Formula & Method & Work of adhesion at the interface with Ag(001) calculated with the r2SCAN functional [J/m2] & r2SCAN interface energy with Ag(001) [J/m2] & Ratio of work of adhesion to work of cohesion for the interface with Ag(001) (DFT-r2SCAN) \\
\hline
orthorhombic perovskite YScO3 & r²SCAN & 0.59 & 1.84 & 0.30 \\